DFT results

| formula | symmetry | case | method | remark | result |
|---|---|---|---|---|---|
| cubic Hf2C | Fd-3m | dilute Sn impurity | r²SCAN | it replaces Hf | heat of solution at saturation 4.27 eV; change of volume -1.1 Å³ per solute atom |
| NbMn2 Laves phase | - | dilute Ta impurity | r²SCAN | it replaces Nb | heat of solution at saturation -0.01 eV; change of volume -1.4 Å³ per solute atom |
| MgZr5N6 | C2/m | dilute Si solute | r²SCAN | it replaces Zr | heat of solution at saturation 3.77 eV; change of volume -4.7 Å³ per solute atom |
| hexagonal MoN | P63/mmc | dilute nitrogen-site boron | r²SCAN | - | heat of solution at saturation 0.69 eV; change of volume 1.9 Å³ per solute atom |
| epsilon-Fe2N | - | dilute Si impurity | r²SCAN | it replaces Fe | heat of solution at saturation 3.20 eV; change of volume 1.9 Å³ per solute atom |
| B82-Zr2Al | P63/mmc | dilute Sn impurity | r²SCAN | it replaces Al | heat of solution at saturation 0.13 eV; change of volume 4.9 Å³ per solute atom |
| CrB-type MnB | - | dilute manganese-site strontium | r²SCAN | - | heat of solution at saturation 7.95 eV; change of volume 16.9 Å³ per solute atom |
| L12 ScAl3 | - | dilute La impurity | r²SCAN | it replaces Sc | heat of solution at saturation 1.30 eV; change of volume 17.8 Å³ per solute atom |
| Fe2Si | P-3m1 | dilute P solute | r²SCAN | it replaces Si | heat of solution at saturation 0.69 eV; change of volume -0.3 Å³ per solute atom |
| cubic NiCu7 | Fm-3m | dilute Al impurity | r²SCAN | it replaces Cu | heat of solution at saturation 0.59 eV; change of volume 2.1 Å³ per solute atom |
| Y3NiIr2In3 | P-62m | dilute Mn solute | r²SCAN | it replaces In | heat of solution at saturation 0.36 eV; change of volume -4.5 Å³ per solute atom; solute moment 4.0 μB |
| tetragonal SrNiGe3 | I4mm | dilute Zr impurity | r²SCAN | it replaces Sr | heat of solution at saturation 1.62 eV; change of volume -9.6 Å³ per solute atom |
| HfCoSi | Pnma | dilute As solute | r²SCAN | it replaces Si | heat of solution at saturation 0.01 eV; change of volume 1.2 Å³ per solute atom |
| Sr2CuMnO3S | P4/nmm | dilute F solute on O's site | r²SCAN | - | heat of solution at saturation 0.05 eV; change of volume 4.3 Å³ per solute atom |
| hexagonal Y3Mg7Ru | P63/mmc | dilute Si impurity | r²SCAN | it replaces Ru | heat of solution at saturation 0.85 eV; change of volume -0.1 Å³ per solute atom |
| cubic MnGa4 | Im-3m | dilute Pt impurity | r²SCAN | it replaces Ga | heat of solution at saturation 1.35 eV; change of volume 3.5 Å³ per solute atom |
| monoclinic MoTe2 | P21/m | dilute Ba impurity | r²SCAN+rVV10 | it replaces Te | heat of solution at saturation 2.42 eV; change of volume 7.9 Å³ per solute atom |
| hexagonal Rh2Al5 | P63/mmc | dilute Ru impurity | r²SCAN | it replaces Rh | heat of solution at saturation 0.15 eV; change of volume 0.5 Å³ per solute atom |